Simulation summary

## Ca2PaB6C6 (Pbam, No. 55)
PBEsol results
remark: the magnetic order is undecided
total magnetic moment: 0.39 μB/formula unit

## RaPtHgIn2 (I4mm, No. 107)
r2SCAN+rVV10 results
total magnetic moment: 0.00 μB/formula unit

## MgPt2Ni (C2/m, No. 12)
PBEsol results
remark: another spin order may be lower
total magnetic moment: 0.63 μB/formula unit

## SrGa2Te4 (I422, No. 97)
r²SCAN results
total magnetic moment: 0.00 μB/formula unit

## LiMg2AlV4O8 (I-42d, No. 122)
r2SCAN+U results
total magnetic moment: 0.00 μB/formula unit

## KSH (R3m, No. 160)
r2SCAN+rVV10 results
total magnetic moment: 0.00 μB/formula unit

## CoAg (R-3m, No. 166)
LAK results
remark: another spin order may be lower
total magnetic moment: 1.82 μB/formula unit

## HfTa12O29 (I-4m2, No. 119)
r²SCAN results
total magnetic moment: 0.00 μB/formula unit

## NaBiTeO6 (P312, No. 149)
r²SCAN results
total magnetic moment: 0.00 μB/formula unit

## Li2BaSrP2 (P-3m1, No. 164)
r2SCANh results
total magnetic moment: 0.00 μB/formula unit

## Sc6Pt8F3 (Pm-3m, No. 221)
r2SCAN+rVV10 results
total magnetic moment: 0.97 μB/formula unit

## Sr2AsCl (R-3m, No. 166)
r2SCAN+rVV10 results
total magnetic moment: 0.00 μB/formula unit

## LiTlZnSe2 (P3m1, No. 156)
r²SCAN results
total magnetic moment: 0.00 μB/formula unit

## KCuSb2Te4 (R3m, No. 160)
r2SCANh results
total magnetic moment: 0.00 μB/formula unit

## MoTcO5 (C2)
r2SCAN+U results
total magnetic moment: 0.00 μB/formula unit

## YNbSi (I4/mmm)
r²SCAN results
total magnetic moment: 0.00 μB/formula unit